First-principles data

[r²SCAN] TiV2 [P63/mmc]: density ρ = 5.56 g/cm^3
[r²SCAN+rVV10] amorphous TiO2–PbO–Nb2O5–SiO2 (36.7 mol% TiO2, 31.1 mol% PbO, 11.1 mol% Nb2O5, 21.1 mol% SiO2) (remark: a learned potential made the glass; the cells have voids): density ρ = 5.02 g/cm^3
[r²SCAN+rVV10] SrSb2 [C2/m]: density ρ = 5.42 g/cm^3, decomposition energy ΔEd (compound minus competing phases) = 109 meV per atom, crystal binding energy relative to isolated atoms = 3.22 eV/atom, N(EF) = 0.33 per eV per atom
[r²SCAN+rVV10] amorphous Si0.95Y0.05O0.27N1.14 (remark: a learned potential made the glass): density ρ = 3.153 g/cm^3, E-modulus = 231.491 GPa, mean number of nearest neighbours around a cation = 4.124, average nearest-neighbor bond length = 1.772 angstrom, formation energy = -1.421 eV/atom